{"formula": "orthorhombic LiCa2RhN2", "sg": "Pmmm", "xc": "r²SCAN", "maximum-to-minimum directional resistivity ratio from the r²SCAN functional": 73.60, "phonon-limited resistivity at 77 K from the Ziman formula (r2SCAN) [micro-ohm cm]": 0.65, "phonon-limited TCR at 300 K [% per K]": 0.449, "τ_Drude (300 K, r2SCAN) [fs]": 41.9, "r2SCAN plasma frequency [eV]": 4.21, "r2SCAN resistivity of a square wire of width 8 nm at 300 K [micro-ohm cm]": 3.4}